Simulation summary

| compound | space group | functional | magnitude of m_s(Cu) with SOC [μB] |
|---|---|---|---|
| monoclinic Ag4CuSn3Se8 | C2/m | r2SCAN | 0.23 |